Ba₂La₃Si₇ [P-62m, #189] / r²SCAN / shear modulus: 32.0 GPa / Young's modulus: 81.2 GPa / Poisson ratio: 0.27 / density: 4.72 g/cm³ / hydrostatic bulk modulus: 57.6 GPa / universal anisotropy index: 0.23
ordered RhIn₀.₇₅Ga₀.₂₅ [P4/mmm, #123] / r2SCAN+rVV10 / shear modulus: 74 GPa / Young's modulus: 196 GPa
InZr₄S₈ [R-3m, #166] / r2SCAN+rVV10 / shear modulus: 24.1 GPa / Young's modulus: 51.5 GPa / Poisson ratio: 0.07 / density: 3.78 g/cm³ / hydrostatic bulk modulus: 10.5 GPa / universal anisotropy index: 5.4
Tm2Mo2C3 [C2/m] / r²SCAN / shear modulus: 90.9 GPa / Young's modulus: 232 GPa / Poisson ratio: 0.28 / density: 9.38 g/cm³ / hydrostatic bulk modulus: 172 GPa / universal anisotropy index: 0.22
scandium zirconate [P-1, #2] / r²SCAN / shear modulus: 79.4 GPa / Young's modulus: 209 GPa / Poisson ratio: 0.32 / density: 4.81 g/cm³ / hydrostatic bulk modulus: 193 GPa / universal anisotropy index: 0.68
Hf₂ZrRh [P4/mmm, #123] / r²SCAN / shear modulus: 54.3 GPa / Young's modulus: 143 GPa / Poisson ratio: 0.32 / density: 11.6 g/cm³ / hydrostatic bulk modulus: 129 GPa / universal anisotropy index: 0.24
SrIn₁₄TcO₂₄ [P-1, #2] / r²SCAN / shear modulus: 62 GPa / Young's modulus: 164 GPa
SrCa₂P₂ [P-3m1, #164] / r²SCAN / shear modulus: 25 GPa / Young's modulus: 63 GPa
Cs3(NH3)4F3 [I-43d] / r²SCAN / shear modulus: 9.1 GPa / Young's modulus: 24.1 GPa / Poisson ratio: 0.33 / density: 3.21 g/cm³ / hydrostatic bulk modulus: 23.9 GPa / universal anisotropy index: 0.00
V₂Pt₉Al [P4/mmm, #123] / r²SCAN / shear modulus: 105 GPa / Young's modulus: 278 GPa / Poisson ratio: 0.32 / density: 17.7 g/cm³ / hydrostatic bulk modulus: 253 GPa / universal anisotropy index: 0.22
Y₂PdGeSi [C2/m, #12] / r²SCAN / shear modulus: 61.7 GPa / Young's modulus: 154 GPa / Poisson ratio: 0.25 / density: 6.29 g/cm³ / hydrostatic bulk modulus: 103 GPa / universal anisotropy index: 0.11
Ta2Mo2C3 [P4/nmm] / r²SCAN / shear modulus: 177.3 GPa / Young's modulus: 449 GPa
AgCrTe₄ [P2/m, #10] / r2SCAN+rVV10 / shear modulus: 21.7 GPa / Young's modulus: 54.1 GPa / Poisson ratio: 0.25 / density: 6.72 g/cm³ / hydrostatic bulk modulus: 34.6 GPa / universal anisotropy index: 0.82
C₂H₆O₂ [P2₁2₁2₁, #19] / r2SCAN+rVV10 / shear modulus: 7.9 GPa / Young's modulus: 19.7 GPa / Poisson ratio: 0.25 / density: 1.40 g/cm³ / hydrostatic bulk modulus: 12.7 GPa / universal anisotropy index: 1.2
ScPd₄Ag [C2/m, #12] / r²SCAN / shear modulus: 50.6 GPa / Young's modulus: 136 GPa / Poisson ratio: 0.35 / density: 10.1 g/cm³ / hydrostatic bulk modulus: 150 GPa / universal anisotropy index: 1.1
MnRh6Ga [P4/mmm] / r²SCAN / shear modulus: 98.7 GPa / Young's modulus: 259 GPa / Poisson ratio: 0.31 / density: 11.2 g/cm³ / hydrostatic bulk modulus: 232 GPa / universal anisotropy index: 1.1